Within PBEsol, CoTl2 (Fddd) is found to have a total magnetic moment per atom of 0.2 μB per atom.
Within r2SCAN+rVV10, KY$_{2}$I$_{7}$ (Cmmm, orthorhombic) is found to have an Y–I nearest-neighbor distance of 2.98 Å and a K–I nearest-neighbor distance of 4.08 Å.
Within r2SCAN, TlHoF$_{6}$ (R$\bar{3}$, rhombohedral) (remark: 4f levels left out) is found to have a distance to the convex hull of 88 meV per atom, a ρ of 5.28 g/cm3 and a formation enthalpy with spin-orbit coupling of -3.169 eV/atom.
Within HSE06, the (100) surface of SrAl$_{2}$Te$_{4}$ (I422, tetragonal) (16.4 Å thick film) is found to have a calculated band gap E$_{g}$ of 2.5 eV.